| Compound | Space group | Theory | Result |
|---|---|---|---|
| HfV14W | Cmmm | DFT-r2SCAN | formation energy 0.04 eV/atom |
| SrAg₂GeS₄ | I222, no. 23 | DFT-r2SCAN | nearest neighbours (Ge–S) 2.22 Å; nearest neighbours (Ag–S) 2.50 Å; nearest neighbours (Sr–S) 3.16 Å |